Compound	Space group	Functional	Remark	Result
K2O6RuSb	R-3	DFT-HSE06	-	magnetic moment 0.00 μB per formula unit
ilmenite-type CuVO3	R-3	DFT-HSE06	-	magnetic moment 0.00 μB per formula unit
AgZn2InSe4	I-42m	DFT-r2SCAN	-	total magnetic moment per formula unit 0.00 μB
FeNi4Os	Pmmm	DFT-r2SCAN	another spin order may be lower	total magnetic moment 4.61 μB/formula unit
La2FeSb4	P-4m2	DFT-r2SCAN	-	total magnetic moment per formula unit 0.00 μB
cubic pyrochlore calcium pyrotantalate	-	DFT-r2SCAN	-	total spin moment per formula unit 0.00 μB
PtSiV	F-43m	DFT-r2SCAN	another spin order may be lower	M_tot 1.00 μB per formula unit
Ag8Cr	I4/mmm	DFT-r2SCAN	-	net magnetic moment 4.48 μB/formula unit
MnNi6Be3Si2	P4/mmm	DFT-r2SCAN	-	magnetic moment per formula unit 0.00 μB
B14MgMn	Imma	DFT-r2SCAN	-	net magnetic moment 0.00 μB per formula unit
CoFe7	Fm-3m	TM	another spin order may be lower	magnetic moment 20.11 μB/formula unit
RaOs2O6	P-1	DFT-r2SCAN	-	M_tot 0.00 μB per formula unit